DFT results

We ran r²SCAN on Y5Ru19P12 in P-62m and found that its bulk modulus is 223 GPa. We ran r²SCAN on Cu$_{12}$Hf in I4/mmm, #139 and found that its real relative permittivity (n² − k²) at 633 nm is -9.9 and its ε″(633 nm) is 15. When C$_{3}$Mn$_{2}$Sc$_{4}$Zn$_{3}$ in C2/c, #15 is calculated with r²SCAN, the bulk resistivity times mean free path along the axis where the product is largest is 298 ×10⁻¹⁶ Ω m². When the (201) orthorhombic CaGe$_{2}$O$_{5}$ surface (top layer O, then CaGe$_{2}$O$_{2}$) is calculated with r²SCAN, the surface energy γ is 1.09 J/m^2.